Computed values

Formula & Space group & Case & experiment & Theory & Result \\
\hline
Hf4AlC2O & P-6m2 & - & - & DFT-r2SCAN & perceptual lightness L* 77; a* coordinate in CIELAB color space 2; CIELAB b* 8; CIE 1976 a,b chroma 9 \\
orthorhombic Sn7Mn2Sr3 & Cmmm, #65 & - & - & DFT-r2SCAN & strontium 4d density of states at the Fermi energy per eV per strontium atom 0.22; manganese 3d density of states at the Fermi energy per eV per manganese atom 0.42; tin 5s density of states at the Fermi energy per eV per tin atom 0.045; tin 5p density of states at the Fermi energy per eV per tin atom 0.33 \\
tetragonal GaPdAgF6 & P42nm, #102 & - & - & DFT-r2SCAN & electric field gradient Vzz at Ag -1.80 ×10²¹ V/m²; silver electric field gradient (EFG) asymmetry parameter 0.61; electric field gradient Vzz at Ga 1.22 ×10²¹ V/m²; gallium electric field gradient (EFG) asymmetry parameter 0.81; unsigned quadrupole coupling constant (QCC) of Ga 5.04 MHz; highest nuclear quadrupole resonance frequency of gallium 2.78 MHz \\
orthorhombic ScNi2Sr2O4Cl2F & Cmcm, #63 & - & - & DFT-HSE06 & calculated minimum direct energy gap 4.51 eV \\
triclinic K2Al2O9P2 & P-1, #2 & - & - & DFT-r2SCAN & valence-band separation Ev1 − Ev2 0.11 eV \\
tetragonal SnEuP & P4/nmm, #129 & - & - & r²SCAN+rVV10 & formation energy -0.98 eV/atom \\
tetragonal TlFr2F5 & P4/mmm, #123 & - & - & DFT-r2SCAN & density-of-states mass of conduction electrons 0.81 mₑ; CB effective density of states at room temperature 1.8e+19 cm^-3; energy separation to the next conduction band 3.16 eV; hole effective mass 12 mₑ; hole density-of-states effective mass 14 mₑ; NV (300 K) 1.3e+21 cm^-3 \\
trigonal Sn2In2CaBa & P-3m1, #164 & - & - & DFT-r2SCAN & electric field gradient Vzz at Ba 3.30 ×10²¹ V/m²; barium electric field gradient (EFG) asymmetry parameter 0.00; unsigned quadrupole coupling constant (QCC) of Ba 18.8 MHz; highest nuclear quadrupole resonance frequency of barium 9.41 MHz; electric field gradient Vzz at Ca 0.71 ×10²¹ V/m²; calcium electric field gradient (EFG) asymmetry parameter 0.00 \\
monoclinic WO3 & P21/c, #14 & - & WO3 (monoclinic, P21/c): band gap 2.8 eV; WO3 (phase not stated): band gap 2.7 eV (indirect, approximate) & DFT-HSE06 & calculated minimum direct energy gap 2.91 eV; calculated electronic band gap Eg with SOC included 2.81 eV; calculated spin-orbit-corrected direct band-gap energy 2.89 eV \\
rhombohedral Pu3URb4Te8 & R-3m, #166 & - & - & r²SCAN+rVV10 & formation energy -1.41 eV/atom \\
Na3Mg2WO6 & C2/m & - & - & r²SCAN+U shifted to the HSE06 gap & calculated E_onset − Eg 0.02 eV; optical absorption edge at 10 μm⁻¹ (direct transitions only) 4.43 eV; coefficient of direct absorption for 589 nm light 2.6 per μm; η_max of an ideal 0.5 μm thick solar cell (direct transitions only) 14.1 % \\
trigonal ZnCuYP2 & P3m1, #156 & calculated at 600 K & - & DFT-r2SCAN & median mean free path of heat carriers 17 nm; median group velocity of heat-carrying phonons 2.8 km s⁻¹; median τ of heat-carrying phonons 5.7 ps \\
LiFePb2O6 & I4/m & - & - & PBEsol+DMFT & long-time d-shell moment in the paramagnet (maximum over sites) 2.306 μB; largest instantaneous d-electron local moment 2.719 μB \\
orthorhombic PtSc & Cmcm, #63 & - & - & DFT-r2SCAN & perceptual lightness L* 80; a* coordinate in CIELAB color space -2; CIELAB b* 14; CIE 1976 a,b chroma 14 \\
InGaAl2O6 & C2/c & - & - & PBEsol, with the gap widened to HSE06's & high-frequency dielectric constant with the band gap corrected to the HSE06 value 3.3; static dielectric constant with the band gap corrected to the HSE06 value 10.2 \\
Rh3PdSn4 & Pm & - & - & DFT-r2SCAN & electric field gradient Vzz at Pd -7.74 ×10²¹ V/m²; palladium electric field gradient (EFG) asymmetry parameter 0.30; unsigned quadrupole coupling constant (QCC) of Pd 124 MHz; highest nuclear quadrupole resonance frequency of palladium 36.4 MHz \\